At the r2SCAN+rVV10 with HSE06 band edges level, the fcc Al(100)/cubic ZnGa2O4(100) contact, fit 2 (remark: this method failed a lab check: a barrier's change between two metals on one substrate) shows a Schottky barrier Φ_n of 0.178 eV and a Schottky barrier Φ_p of 4.24 eV.

At the r2SCAN level, the thorium tantalum vanadium nitride Th2TaVN6 (P2_1/c) shows an abs(C_Q) for Ta of 562 MHz, a max. NQR freq. (Ta) of 114 MHz, a principal EFG component V_zz at the V site of 1.60 ×10²¹ V/m², a vanadium electric field gradient (EFG) asymmetry parameter of 0.88, an abs(C_Q) for V of 2.01 MHz and a max. NQR freq. (V) of 0.394 MHz.

At the r2SCAN+rVV10 level, Cs2SrYbSb2 (P-4m2) shows a principal EFG component V_zz at the Cs site of -0.41 ×10²¹ V/m², a cesium electric field gradient (EFG) asymmetry parameter of 0.35, an abs(C_Q) for Cs of 0.034 MHz, a max. NQR freq. (Cs) of 0.007 MHz, a principal EFG component V_zz at the Sr site of 3.30 ×10²¹ V/m² and a strontium electric field gradient (EFG) asymmetry parameter of 0.00.

According to r2SCAN+rVV10, CrKP2Se7 (C2) has a total magnetic moment per atom of 0.0 μ_B/atom.